Computed values

rhombohedral La₂MnFeO₆ (R-3) was studied in HSE06, where its unit-cell volume (hexagonal axes, 30 atoms) equals 353.7 Å³.

trigonal Ca₂YH₇ (P3m1) was studied in r²SCAN, where its unit-cell volume equals 112.6 Å³ and its number of atoms in the cell equals 10.

rhombohedral LiBaRh (R-3m) was studied in r²SCAN, where its unit-cell volume (hexagonal axes, Z = 6) equals 616.9 Å³ and its volume per atom equals 34.27 Å³.

3R-MoS₂ was studied in GFN1-xTB (tight binding) (remark: doubtful: it relaxed to a cell whose proportions differ from the given one's by over 8%), where its unit-cell volume (hexagonal axes) equals 160.1 Å³ and its number of atoms in the cell equals 9.

Zr2CN (R-3m) was studied in PET-MAD-S 1.6 (machine-learned potential), where its unit-cell volume (hexagonal axes) equals 151.1 Å³ and its number of formula units Z equals 3.

Within r2SCAN+rVV10, monoclinic Al₂Sn₂O₅ (P2/c) is found to have a unit-cell volume of 238.0 Å³ and a number of formula units Z of 2.

rhombohedral ordered AlP₀.₅As₀.₅ (R3m) was studied in SevenNet-l3i5 (machine-learned potential), where its unit-cell volume (hexagonal axes, 12 atoms) equals 264.1 Å³ and its volume per atom equals 22.01 Å³.

triclinic ZnSnGePAs (P1) was studied in optB86b-vdW, where its unit-cell volume (5 atoms) equals 111.4 Å³ and its volume per atom equals 22.27 Å³.